With r²SCAN, we obtain for Zn2SeS (P-4m2) a temperature derivative of the valence band maximum energy at 300 K without thermal expansion of 0.17 meV/K, a ZPR_v at fixed lattice constants of 42 meV and a VB edge energy shift ΔE_v at 300 K excluding lattice expansion of 74 meV.